DFT results

1. WMoSe2S2 (space group P-6m2), F on S's site: r2SCAN+rVV10 with HSE06 band edges emission width at 300 K (electron capture at charge +1) 0.36 eV
2. HfV2F8 (space group C2/m): r2SCAN+U mean phonon frequency (Hf) 162 cm-1, mean phonon frequency (V) 251 cm-1, mean phonon frequency (F) 302 cm-1
3. PtCoZr4 (space group P4/mcc), (110) face, 9.1 Å thick: DFT-PBEsol work function 3.34 eV
4. BaSrHf2O6 (space group R3m), on the lattice of BaSrTi2O6: BEEF-vdW (remark: doubtful) hole mass (harmonic mean over directions) 1.219 m_e
5. HfRbCsCl6 (space group F-43m): SG4 mean electronic relative permittivity 2.837, long-wavelength refractive index (mean over directions) 1.684, birefringence (extraordinary less ordinary index) 0.000
6. TaTiLaO6 (space group C2): DFT-r2SCAN electron Frohlich coupling 6.57, mean longitudinal polar phonon 71 meV
7. In2PtLa8 (space group C2/m): DFT-r2SCAN volume 32.0 Å³ per atom
8. Rb4TiO4 (space group P-1): r2SCAN shifted to the HSE06 gap refractive index at long wavelengths 1.70, electronic permittivity 2.90, refractive index at 589 nm 1.73, birefringence at long wavelengths 0.015, birefringence at 589 nm 0.015, Abbe number 36
9. C15 ZrCr2 (space group Fd-3m): rev-vdW-DF2 isotropic shear modulus 52.8 GPa, isotropic Young's modulus 145 GPa, isotropic Poisson's ratio 0.371, elastic constant C11 252 GPa, elastic constant C12 154 GPa, elastic constant C13 154 GPa
10. WMg2O5 (space group Cmcm): HSEsol volume 11.8 Å³ per atom
11. SnAg2Ba5 (space group Fmmm): DFT-r2SCAN lattice constant a 12.79 Å, lattice constant b 12.82 Å, lattice constant c 16.04 Å
12. BiZn4Mg (space group F-43m): DFT-r2SCAN mean Bader charge (Mg) 1.53 e, mean Bader charge (Zn) -0.30 e, mean Bader charge (Bi) -0.31 e
13. Sc5Y (space group R32): DFT-r2SCAN magnetic moment 0.68 μB per atom
14. SnGe4Si (space group Pm), antimony substitutional on tin (next to 3 Ge and 1 Si), 1 out of 4: DFT-r2SCAN density of states within about 0.4 eV of the Fermi level 0.186 states/eV per atom
15. SeS2 (space group P1): r2SCAN+rVV10 and r2SCAN electron Frohlich coupling 0.215, electron polaron binding 3.6 meV, electron polaron mass 0.70 m_e, mean longitudinal polar phonon 17 meV
16. ScRuIn (space group I4mm): DFT-r2SCAN mean Bader basin volume (Sc) 10.8 Å³, mean Bader basin volume (Ru) 22.7 Å³, mean Bader basin volume (In) 20.8 Å³